r2SCAN+rVV10 with HSE06 band edges gives the interface between Cu3Au (111) and zabuyelite-type Li2CO3 (001) an electron injection barrier of 4.07 eV.
r2SCAN+rVV10 predicts that monoclinic Li2InPaBr8 (space group P2/m, #10) has an energy separation between the two highest valence bands of 1.04 eV.